Simulation summary

DFT (r2SCAN) gives FrAuGa (space group Cmce) an Au 5d contribution to N(EF) in states per eV per Au atom of 0.006, a Ga 4s contribution to N(EF) in states per eV per Ga atom of 0.00 and a Ga 4p contribution to N(EF) in states per eV per Ga atom of 0.068.

MGGAC predicts that Na3Ba2CaP2As (space group Amm2) has a me* of 0.48 m0.

DFT (r2SCAN) gives U2TaS6 (uranium tantalum sulfide) (space group P21/c) a calculated bandgap energy of 0.16 eV.

r²SCAN+rVV10 gives Sr3CaLa2Te6 (strontium calcium lanthanum telluride) (space group C2/m) a volume of 34.8 Å3/atom.

r²SCAN with HSE06 band edges gives F on O's site in LaTaO4 (space group Cmc21) (site 4a at 0 0.34 0.78, in the growth that favours it most) (remark: further charges may be stable; The perfect crystal gains by a distortion that a defect or a carrier set off in another calculation, so it is probably unstable at 0 K, and these numbers are for the undistorted form) a formation energy for EF in the middle of the band gap of -1.13 eV.

r²SCAN+U gives CoFeCrO4 (cobalt iron chromium oxide) (space group P4122) an incompressibility of 190 GPa.

r²SCAN+rVV10 predicts that monolayer WSSe (S side down) on Pd(111) has an unrelaxed separation energy per unit area of 1.27 J m⁻², a height of the monolayer above the substrate surface of 2.27 angstrom, a work function Φ of the contact of 5.29 eV and a ΔE_vac on adding the sheet of -1.08 eV.

r²SCAN with HSE06 band edges predicts that V_S in Ga2S3 (gallium sulfide) (space group Imm2) (site 2a at 0 0 0.24, in the growth that favours it most) has a formation energy (charge +2, Fermi level at VBM) of 0.48 eV, a formation energy (charge 0, Fermi level at VBM) of 0.62 eV, a formation energy (charge -1, Fermi level at VBM) of 2.67 eV and a formation energy (charge -2, Fermi level at VBM) of 4.81 eV.

r²SCAN+rVV10 gives InMnI3 (indium manganese iodide) (space group C2/m) an a-axis lattice constant of 13.64 angstrom, a b of 10.70 angstrom, a unit-cell parameter c of 5.400 angstrom, a ρ of 4.638 g/cc, a mean nearest-neighbour distance of 2.810 angstrom and an interaxial angle β in the conventional cell of 90.59 deg.

r²SCAN+rVV10 with HSE06 band edges predicts that V_Ca in olivine-type Ca2SiSe4 (site 4c at 0.23 0.25 0.48) has a 0–0 transition energy for electron capture starting from charge state -1 of 1.96 eV, a lattice reorganization energy λ (e⁻ capture, initial q = -1) of 0.47 eV, a mean phonon energy of the q → q − 1 electron-capture transition with q = -1 of 28 meV, a lower limit on the Huang–Rhys factor for electron capture by a center of charge -1 of 16.6, a classical barrier for electron capture by multiphonon emission at a center of charge -1 of 1.18 eV and a photoluminescence peak energy for radiative recombination of a conduction-band electron with the defect in charge state -1 of 1.49 eV.

r²SCAN+rVV10 shifted to the HSE06 gap gives BaLaAgS3 (space group Pnma) a long-wavelength index of refraction of 2.40, a high-frequency relative permittivity of 5.78, a refractive index at 589 nm of 2.55, a zero-frequency electronic birefringence Δn(0) of 0.069, a 589 nm birefringence of 0.080 and a direct absorption onset at α = 1 μm⁻¹ of 3.17 eV.

DFT (r2SCAN) predicts that intermetallic SrZn11 (space group I41/amd) has a resistivity at 300 K with current parallel to a of 15 μΩ·cm and a ρ (I ∥ c) at 300 K of 18 μΩ·cm.